Computed values

1. Cu2MgSiTe4 (I-42m): r2SCAN+rVV10 atomic volume 27 A^3/atom
2. C$_{16}$H$_{18}$NPS$_2$ (P$\bar{1}$, No. 2): r2SCAN+rVV10 formation energy per atom -0.1 eV/atom
3. CuCoAs$_2$O$_7$ (P1, No. 1): r2SCAN+U and HSE06 (remark: signs depend on the cell's orientation) d$_{11}$ -7.2 pC/N, d$_{12}$ 4.4 pC/N, d$_{13}$ -3.3 pC/N, d$_{14}$ 4.0 pC/N, d$_{15}$ -14.8 pC/N, d$_{16}$ 1.9 pC/N
4. MgSn$_3$Ge$_4$Te$_8$ (R3m, No. 160): r2SCAN+rVV10 modulus of rigidity (G) 21 GPa, Young's modulus E 53 GPa
5. BiInTe2 (R-3m): r2SCAN+rVV10 atomic volume 33 A^3/atom
6. SrCa$_2$SSe$_2$ (Immm, No. 71), -3.6% biaxial strain parallel to (001), zero out-of-plane strain: GGA-PBEsol ε$_s$ 11
7. CaCu$_2$O$_4$ (I4$_1$/a, No. 88), F-for-O substitution: r2SCAN with HSE06 band edges charge-state transition level (0/+) referenced to the VBM 1.58 eV, charge-state transition level (0/+) under the CBM 0.69 eV, charge-state transition level (-/0) referenced to the VBM 1.99 eV, charge-state transition level (-/0) under the CBM 0.28 eV
8. Ti$_3$IrAl$_2$N (Fd$\bar{3}$m, No. 227): r²SCAN ħω_p 2.30 eV, √⟨v_F²⟩ 2.43 ×10⁵ m/s, product of resistivity and mean free path 24.9 ×10⁻¹⁶ Ω m²
9. RbAgMg$_2$F$_6$ (P4/mmm, No. 123): r²SCAN average Bader volume per Rb atom 20.4 Å^3, average Bader volume per Ag atom 18.5 Å^3, average Bader volume per Mg atom 4.4 Å^3, average Bader volume per F atom 13.1 Å^3
10. ZnF$_3$ (R$\bar{3}$c, No. 167): r²SCAN (remark: metallic, and in good metals electrons carry most of the heat) ratio of bulk to shear moduli (K/G) 1.27, compressional wave velocity 3.97 km/s, v$_t$ 2.46 km/s, average speed of sound 2.71 km/s, Θ$_D$ 354 K, minimum lattice thermal conductivity κ$_{min}$ 0.95 W/mK
11. Zr$_2$Nb$_4$Fe$_7$ (R$\bar{3}$m, No. 166), u: 6.2, double counting: fixed, bands: pbesol, kelvin: 600: PBEsol+DMFT at 600 K with U = 6.2 eV and a fixed double counting, paramagnetic gap in the paramagnetic DMFT spectral function 0.0 eV, DMFT mass renormalization 2.22, electronic specific heat coefficient γ per formula unit from dynamical mean-field theory 157.8 mJ/(mol K²), largest dynamically screened local magnetic moment along a single axis in the paramagnetic phase (DMFT) 1.07 μ_B, largest DMFT instantaneous on-site magnetic moment (z component) 2.08 μ_B
12. Mg$_2$NiZn$_2$ (C2/c, No. 15): r²SCAN atomic volume 16 A^3/atom
13. Co$_2$SbTe$_2$ (P6$_3$/mmc, No. 194): r2SCAN+rVV10 average Bader volume per Co atom 12.3 Å^3, average Bader volume per Sb atom 19.9 Å^3, average Bader volume per Te atom 28.3 Å^3
14. Ba$_4$Ge$_3$S$_9$Cl$_2$ (P6$_3$, No. 173): r²SCAN formation energy per atom -1.6 eV/atom
15. ZrTi$_2$Zn$_9$ (R$\bar{3}$m, No. 166): r²SCAN relative change in magnetic moment per unit volumetric strain, (dM/M)/(dV/V) 0.97, modulus of hydrostatic compression 116 GPa
16. Ca$_5$ZnO$_6$ (C2/m, No. 12), Li-for-Zn substitution, at the allowed chemical potentials that minimize its formation energy: r2SCAN with HSE06 band edges (remark: further charges may be stable) formation energy with the Fermi level at midgap -0.62 eV
17. NbMo$_3$Co$_4$Si$_4$ (Cm, No. 8): r²SCAN bulk modulus K 271 GPa
18. Sr3ScP3 (P21/c): r2SCAN+rVV10 shifted to the HSE06 gap refractive index (589 nm, 28° from c) 2.89, refractive index for 589 nm light polarised parallel to the b-axis 3.03, real part of the refractive index at 589 nm with the electric field 35° off the a axis 3.05
19. ScB$_4$N$_5$ (I$\bar{4}$m2, No. 119): GGA-PBEsol atomic volume 7 A^3/atom
20. Hg4S2SeTe (Cm): LDA density of states within about 0.2 eV of the Fermi energy 0.303 states/eV per atom
21. Ba$_5$Au$_4$In (P4/mmm, No. 123): r²SCAN T$_{vis}$ of a 10 nm film 50 %, spectral width of the hyperbolic regime 0.00 eV, ⟨ε$_2$^inter⟩ (800–2500 nm) 18
22. CaZrO$_3$ (R$\bar{3}$, No. 148): rigid-ion Morse (force field) lowest optical phonon frequency at Γ (imaginary shown as negative) 212.7 cm^-1
23. Ca5AsN5 (Pbcm): r²SCAN hole effective mass along a 2.2 m_0, hole effective mass along [001] 2.6 m_0, m$_h$* (∥ b) 4.9 m_0
24. TiV$_{14}$Cr (Cmmm, No. 65): r²SCAN Bader partial charge averaged over Ti sites 0.82 e, Bader partial charge averaged over V sites -0.01 e, Bader partial charge averaged over Cr sites -0.68 e
25. Ti4Mn2Rh4Au2Al3Ga (Fmm2): r²SCAN lattice parameter a 8.478 angstrom, b lattice parameter 8.493 angstrom, c lattice constant 12.59 angstrom, crystallographic density D$_x$ 9.214 g/cc, mean NN distance 2.597 angstrom, shortest center-to-vertex distance in the Al coordination polyhedron 2.592 angstrom
26. ZrCo$_4$Sn$_6$ (I$\bar{4}$2m, No. 121): r²SCAN μ_0M_s 0.057 T, spin polarization ratio at the Fermi level -14 %
27. K$_5$TlCl$_6$ (C2/m, No. 12): r2SCAN+rVV10 shifted to the HSE06 gap static index of refraction (electronic only) 1.64, electronic contribution to the dielectric constant 2.70, 589 nm refractive index 1.67, long-wavelength Δn 0.000, birefringence (λ = 589 nm) 0.001, V$_d$ 34
28. ScBi$_2$SbTe$_6$ (Pm, No. 6), sheet, 2L: r2SCAN+rVV10 calculated minimum direct band gap 0.968 eV
29. AuAs$_2$Te (P2/m, No. 10): r²SCAN Te 5s electron count per atom (filled states) 1.9, occupied Te 5s band centre relative to E$_F$ -11.67 eV, Te 5p electron count per atom (filled states) 3.9, occupied Te 5p band centre relative to E$_F$ -3.70 eV
30. CNAS (Ca$_3$Al$_3$NbSi$_2$O$_{14}$), (10$\bar{1}$0)-oriented surface, O-terminated, with Ca beneath: r²SCAN surface energy 1.1 J/m²
31. AgIn$_2$AsSe$_2$ (I$\bar{4}$m2, No. 119), (100)-oriented surface, 6.4 Å thick film: WC E$_{vac}$ − E$_F$ 4.7 eV
32. Sc$_2$Se$_2$S (C2/m, No. 12): r²SCAN Sc RMS displacement per axis at 0 K 0.048 angstrom, Se RMS displacement per axis at 0 K 0.042 angstrom, S RMS displacement per axis at 0 K 0.051 angstrom